Computed values

Calculations on R-3m PdCoO2(0001) on Fm-3m Al(111), fit 2 with r2SCAN+rVV10 yield a work of separation of 5.28 J/m², a shortest distance across of 2.29 Å and a contact potential of 0.410 eV.

Calculations on Pt2La2O5 (P42/m) (temp. 300 K) with DFT (r2SCAN) yield a lattice thermal conductivity of 8.5 W/(m K), an isotopically pure lattice thermal conductivity of 8.6 W/(m K), a lattice thermal conductivity in 100 nm grains of 5.2 W/(m K), a lattice thermal diffusivity of 3.6 mm²/s, an isochoric heat capacity of 2.37 MJ/(m³ K) and a heat capacity weighted anharmonic linewidth percent of frequency of 0.94.

With at 0 K, r2SCAN, we obtain for chalcopyrite GaCuS2 a largest clamped Pockels coefficient r of 2.14 pm/V, a largest clamped n³r over the permittivity along the field of 4.45 pm/V and a clamped n³r in the best direction of 43.2 pm/V.

Calculations on Ni2CeGe2 (I4/mmm) with DFT (r2SCAN) yield a resistivity times mean free path along worst axis of 15.0 ×10⁻¹⁶ Ω m².